Computed values

Boltzmann equation in the hybrid HSE06 predicts that Be3SeS2 (space group Cmc21, No. 36) (temperature: 300) has a direction-averaged lattice thermal conductivity κ_lat at 300 K from the HSE06 phonon BTE of 52.07 W/(m·K), a lattice contribution to the thermal conductivity at 300 K, minimized over direction (Boltzmann equation, HSE06 hybrid functional) of 48.14 W/(m·K), a κ_ph anisotropy ratio (max/min, 300 K, HSE06-BTE) of 1.20, an avg. phonon linewidth/frequency (300 K, BTE, HSE06) of 0.30 % and a coherence (tunnelling) conductivity normalised to total κ_L at 300 K (HSE06 + BTE) of 0.22 %.